Computed values

r2SCAN gives MgZnTeSe [R3m] a one-dimensional root-mean-square displacement of magnesium at 0 K of 6.1 pm, a one-dimensional root-mean-square displacement of magnesium at 300 K of 12.7 pm, a one-dimensional root-mean-square displacement of zinc at 0 K of 5.0 pm, a one-dimensional root-mean-square displacement of zinc at 300 K of 12.8 pm, a one-dimensional root-mean-square displacement of selenium at 0 K of 4.6 pm and a one-dimensional root-mean-square displacement of selenium at 300 K of 11.6 pm.